Simulation summary

r2SCAN meta-GGA gives LaAu11Ga (C2/m, monoclinic) a total spin moment of 0.00 μB/formula unit.

WC predicts that CoAl2O4 spinel (remark: not the ground state) has a total spin moment of 3.00 μB/formula unit.

r2SCAN+D4 gives Bi2ZnTiO6 (P3, trigonal) a total spin moment of 0.00 μB/formula unit.

r2SCAN meta-GGA gives ScInO (R-3m, rhombohedral) a total spin moment of 0.00 μB/formula unit.

r2SCAN meta-GGA gives TiPt6Sb (R-3m, rhombohedral) a total spin moment of 0.00 μB/formula unit.

WC predicts that Mn3Co2Te6 (R-3, rhombohedral) (remark: another spin order may be lower) has a total spin moment of 8.93 μB/formula unit.

r2SCAN meta-GGA predicts that La7Sn3C2 (I4/mmm, tetragonal) has a total spin moment of 0.00 μB/formula unit.

r2SCAN+U gives KNiF6 (R-3m, rhombohedral) a total spin moment of 1.00 μB/formula unit.

r2SCAN meta-GGA predicts that Bi2Mg6O9 (P-1, triclinic) has a total spin moment of 0.00 μB/formula unit.

r2SCAN+rVV10 gives HgIn2Se4 (I-4, tetragonal) a total spin moment of 0.00 μB/formula unit.

rev-vdW-DF2 predicts that SbI (C2/m, monoclinic) has a total spin moment of 0.00 μB/formula unit.

r2SCAN meta-GGA gives AlCoPtNi (Pmmm) (remark: another spin order may be lower) a total spin moment of 2.13 μB/formula unit.

DFT-LDA gives MoIrSe4 (P2/m, monoclinic) (remark: another spin order may be lower) a total spin moment of 1.23 μB/formula unit.

rev-vdW-DF2 gives WMoTe4 (P-6m2, hexagonal) a total spin moment of 0.00 μB/formula unit.

r2SCAN meta-GGA gives Ni2Pd4CuAu (P4/mmm, tetragonal) a total spin moment of 2.61 μB/formula unit.

GGA-PBE predicts that Cr3Si-type V3Pt has a total spin moment of 0.00 μB/formula unit.